Calculated properties

| crystal | symmetry | functional | result |
|---|---|---|---|
| CaPbZr₂O₆ | P4/mmm | PBEsol | cell volume (10 atoms) 139.4 Å³ |
| V₄Mo₃Tc | I4/mmm | r2SCAN | volume of the unit cell (16 atoms) 225.6 Å³ |
| SrHgHf2O6 | R32 | r²SCAN+rVV10 | unit cell volume (hexagonal axes, Z = 3) 397.5 Å³ |
| PrAgGa₂Al | I-4m2 | PET-OMat-S (machine-learned potential) | cell volume V (Z = 2) 203.4 Å³ |
| calcite CaCO3 | R-3c | LAK | cell volume (hexagonal axes) 369.0 Å³; number of formula units Z 6; volume per atom 12.30 Å³ |
| Sn5Ge3 | P1 | MACE-MPA-0 (machine-learned potential) | unit cell volume 225.9 Å³; number of atoms in the cell 8 |
| In2B2P3As | P3m1 | LDA | volume of the conventional unit cell 132.5 Å³; number of atoms in the cell 8; volume per atom 16.56 Å³ |
| Na₃AuO₂ | C2/m | r2SCAN | cell volume 436.3 Å³; number of atoms in the cell 24 |
| Rb2MgZr2Te6 | C2/m | r²SCAN+rVV10 | volume of the unit cell 788.5 Å³; number of atoms in the cell 22 |
| Ta₂Se | P4/nmm | r²SCAN+rVV10 | cell volume 113.2 Å³; number of atoms in the cell 6 |
| CuBi₂F₈ | C2/m | r2SCAN | unit cell volume (22 atoms) 312.1 Å³ |
| Ba₂OsH₆ | Fm-3m | r²SCAN+D3 | conventional cell volume 513.7 Å³; number of atoms in the cell 36 |
| Fe₂CoNi₂ | I4/mmm | PBEsol | cell volume V 106.6 Å³; number of formula units Z 2 |
| W₃V | Fm-3m | r2SCAN | cell volume (Z = 4) 243.4 Å³ |
| HfPt2Pb | P4/mmm | LDA | volume of the unit cell 73.22 Å³; number of formula units Z 1; volume per atom 18.31 Å³ |
| Li4CoCuIn2 | R3m | MACE-MPA-0 (machine-learned potential) | volume of the conventional unit cell (hexagonal axes) 373.6 Å³; number of atoms in the cell 24 |
| cubic perovskite BTO | - | r2SCAN | volume of the conventional unit cell (5 atoms) 63.71 Å³; volume per atom 12.74 Å³ |
| Cu₈Ga₇BO₁₆ | P1 | r2SCAN | conventional cell volume 367.4 Å³; number of atoms in the cell 32; volume per atom 11.48 Å³ |
| Bi₂Sn₂Te₅ | P-3m1 | r²SCAN+rVV10 | unit cell volume (Z = 1) 305.0 Å³ |
| WC-type NbN | P-6m2 | PBEsol | cell volume V (2 atoms) 21.44 Å³ |
| LiSrAs | Pnma | r2SCAN | unit cell volume (12 atoms) 278.5 Å³ |
| TlUF₆ | R-3 | optPBE-vdW | volume of the conventional unit cell (hexagonal axes) 429.3 Å³; number of atoms in the cell 24 |
| MgY₃Pd₂CuAl₂ | Amm2 | PET-MAD-S 1.6 (machine-learned potential) | cell volume V 366.4 Å³; number of formula units Z 2 |
| HgZnSiS4 | I-4 | r2SCAN | volume of the conventional unit cell 317.4 Å³; number of atoms in the cell 14; volume per atom 22.67 Å³ |
| Na₂PbSnCl₆ | R3 | PBEsol | volume of the conventional unit cell (hexagonal axes) 840.7 Å³; number of formula units Z 3; volume per atom 28.02 Å³ |
| Ca3Bi2 | P-3m1 | PBEsol | cell volume V 168.9 Å³; number of atoms in the cell 5 |
| Sb2Te3 | R-3m | LDA | cell volume (hexagonal axes) 470.7 Å³; number of atoms in the cell 15; volume per atom 31.38 Å³ |
| Cs2NaLaI6 | Fm-3m | HSE06 | volume of the conventional unit cell 1998 Å³; number of formula units Z 4; volume per atom 49.94 Å³ |
| BeSi₄O₉ | Aem2 | r2SCAN | volume of the conventional unit cell (Z = 4) 699.4 Å³ |
| spinel cadmium indium selenide | Fd-3m | PBE | unit cell volume 1552 Å³; number of formula units Z 8; volume per atom 27.72 Å³ |
| RbGaF4 | I-4m2 | LDA | cell volume 189.4 Å³; number of formula units Z 2; volume per atom 15.79 Å³ |
| Si₄Ge₃C | Pm | PBE | cell volume V 150.1 Å³; number of formula units Z 1; volume per atom 18.76 Å³ |